First-principles data

Calculations on pyrite-type IrO2 with MACE-MPA-0 (machine-learned potential) yield a unit-cell volume (12 atoms) of 122.1 Å³ and a volume per atom of 10.18 Å³.